r2SCAN+rVV10 gives La6ZnN2 (space group I4/mmm) a spin polarization at the Fermi level of -5 %.
DFT-r2SCAN predicts that Tl2AcNp3O12 (space group R-3m) has a spin polarization at the Fermi level of 95 %.
r2SCAN+rVV10 gives ThPu2I6 (space group R3m) a spin polarization at the Fermi level of -1 %.
DFT-r2SCAN gives ScTi3 (space group P63/mmc) a spin polarization at the Fermi level of 1 %.